formula & symmetry & theory & electron density of states mass [m_e] & effective density of conduction states at 300 K [per cm³] & distance to the next conduction band [eV] & hole mass [m_e] & hole density of states mass [m_e] & effective density of valence states at 300 K [per cm³] \\
\hline
C5H5O3N & #2 & r²SCAN+rVV10 & 7.2 & 4.8e+20 & 0.10 & 5.4 & 7.1 & 4.8e+20 \\
PaIBr6 & C2/m & r²SCAN+rVV10 & 5.4 & 3.2e+20 & 0.13 & 4.8 & 7.8 & 5.5e+20 \\